Calculated properties

C₁₂H₁₀Cl₃N₂Sb (P1̄), (11̄0)-oriented surface, H-terminated, with Cl beneath, from the bulk band edges by r²SCAN+rVV10 => CBM depth below vacuum 3.81 eV
In₅N₂PAs₂ (Imm2), (100)-oriented surface, 7.8 Å thin film by DFT-HSE06 => CBM depth below vacuum 4.17 eV
Ca₃AsN (Pnma), (121)-oriented surface, terminated by 4 Ca, with Ca beneath, from the bulk band edges by DFT-HSE06 => CBM depth below vacuum 0.35 eV
Ti₂Pt₂AlSb (I4̄2d), (001)-oriented surface, terminated by half a plane of Pt, with Ti₂AlSb beneath, from the bulk band edges by DFT-r2SCAN => CBM depth below vacuum 3.83 eV
BaCdAsF (P4/nmm), (100)-oriented surface, 6.6 Å thin film by DFT-PBEsol => CBM depth below vacuum 2.97 eV
barium metaniobate (BaNb₂O₆) (Pbam), (100)-oriented surface, O-terminated, with O and O beneath, from the bulk band edges by DFT-r2SCAN => CBM depth below vacuum 3.39 eV
spinel MgRh₂O₄ (Fd3̄m), (111)-oriented surface, terminated by half a plane of Rh, with Mg beneath, from the bulk band edges by DFT-r2SCAN => CBM depth below vacuum 2.28 eV
monoclinic Ba₂CoSi₂O₇, (010)-oriented surface, terminated by 2 Ba, with 2 O beneath, from the bulk band edges by DFT-HSE06 => CBM depth below vacuum -1.27 eV
lanthanum(III) fluoride (LaF₃) (P6₃/mmc), (0001)-oriented surface, F-terminated, with LaF beneath, from the bulk band edges by DFT-HSE06 => CBM depth below vacuum 0.45 eV
Ti₃SnO₈ (P2), (001)-oriented surface, terminated by 2 O, with TiSn beneath, from the bulk band edges by DFT-HSE06 => CBM depth below vacuum 4.34 eV
RuSi₂ (Cmce), (001)-oriented surface, terminated by 2 Si, with 2 Ru beneath, from the bulk band edges by DFT-r2SCAN => CBM depth below vacuum 3.80 eV
InSb₂S₄Cl (C2/m), (201̄)-oriented surface, S-terminated, with S, 2 Sb (out of Sb₂Cl) and 2 S beneath, from the bulk band edges by r²SCAN+rVV10 => CBM depth below vacuum 4.40 eV
Ba₂La₂NiTe₂O₁₂ (R3̄), (101̄7)-oriented surface, O-terminated, with O, half a plane of Ni, BaLa, TeO, O and O beneath, from the bulk band edges by r²SCAN+U => CBM depth below vacuum 2.31 eV
Sr₂MnGe₂O₇ (P4̄2₁m), (110)-oriented surface, Sr-terminated, with 2 O beneath, from the bulk band edges by r²SCAN+U => CBM depth below vacuum 2.02 eV
Ga₂SeS₂ (I4₁md), (110)-oriented surface, Ga-terminated, with half a plane of S and Se beneath, from the bulk band edges by r²SCAN+rVV10 => CBM depth below vacuum 3.23 eV
Sr3WO6 (P21/c), (010) surface, ending in O over O and SrO, from the bulk band edges by DFT-HSE06 => CBM depth below vacuum 2.24 eV
weberite-type La3TaO7 (Cmcm), (110) surface, ending in half a plane of O over 2 O and O, from the bulk band edges by DFT-HSE06 => CBM depth below vacuum 1.94 eV
SrV2O5 (Pmmn), (001) surface, ending in 2 O over Sr, from the bulk band edges by DFT-HSE06 => CBM depth below vacuum 2.26 eV
CdZn₂Se₂Te (P3m1), (112̄0)-oriented surface, 6.3 Å thin film by HISS+SOC => CBM depth below vacuum 3.45 eV
Cd4HgTe5 (I-4m2), (100) surface, 9.2 Å film by HSE12s => CBM depth below vacuum 3.80 eV
TiWO₄ (Cmmm), (111)-oriented surface, terminated by 2 O, with TiW beneath, from the bulk band edges by r²SCAN+U => CBM depth below vacuum 4.34 eV
antifluorite magnesium methanide, (110)-oriented surface, Mg₂C-terminated, with Mg₂C beneath, from the bulk band edges by DFT-HSE06 => CBM depth below vacuum 2.93 eV
Cd₂ZnS₂Te (Imm2), (100)-oriented surface, 8.3 Å thin film by DFT-PBEsol => CBM depth below vacuum 4.06 eV
Bi₃FeO₆ (Cmc2₁), (110)-oriented surface, O-terminated, with Bi, O and Fe beneath, from the bulk band edges by DFT-HSE06 => CBM depth below vacuum 2.87 eV